## NiIrW2 in Pmm2
DFT (PBEsol) results
cell volume: 55.75 Å³
number of atoms in the cell: 4
volume per atom: 13.94 Å³

## MnO2 in Fddd
r2SCAN meta-GGA results
volume of the conventional unit cell (Z = 24): 745.9 Å³

## Al5ScN6 in C2/m
DFT (PBEsol) results
conventional cell volume: 211.6 Å³
number of formula units Z: 2
volume per atom: 8.816 Å³

## Hf7SiO16 in P-1
r2SCAN meta-GGA results
conventional cell volume: 539.5 Å³
number of atoms in the cell: 48

## Al12Ba7LiKO24Te in R3m
r2SCAN meta-GGA results
cell volume (hexagonal axes): 2698 Å³
number of atoms in the cell: 138

## half-Heusler NiScSb
DFT (PBE) results
volume of the unit cell: 228.8 Å³
number of formula units Z: 4
volume per atom: 19.07 Å³

## Pt3NiCo2Sc6 in I4mm
PET-OMat-S (machine-learned potential) results
cell volume: 403.6 Å³
number of formula units Z: 2
volume per atom: 16.82 Å³

## GaAlIn2SSe3 in Cm
r2SCAN+D3(BJ) results
volume of the conventional unit cell: 418.2 Å³
number of formula units Z: 2
volume per atom: 26.14 Å³

## MoAl2 in Cmcm
r2SCAN+D3(BJ) results
cell volume V (Z = 4): 177.4 Å³
volume per atom: 14.78 Å³

## ZnNiSi in Pnma
r2SCAN meta-GGA results
volume of the conventional unit cell: 158.8 Å³
number of formula units Z: 4

## Ge2Sb2Se3S2 in P-3m1
optB86b-vdW results
volume of the conventional unit cell (9 atoms): 216.2 Å³

## ordered MgSn0.5Ge0.5P2 in I-4
rMS-RPBEl results
volume of the unit cell: 384.7 Å³
number of atoms in the cell: 16

## HgMgAsBr in R3m
DFT (PBEsol) results
volume of the unit cell (hexagonal axes, 12 atoms): 359.7 Å³

## GaIn3As3Sb in Pm
HSE06 hybrid DFT results
unit-cell volume: 229.4 Å³
number of formula units Z: 1

## SrHfO3 in Pnma
SCAN results
cell volume V: 270.0 Å³
number of formula units Z: 4

## BaAu5Ga2 in Pnma
r2SCAN meta-GGA results
unit cell volume (32 atoms): 663.4 Å³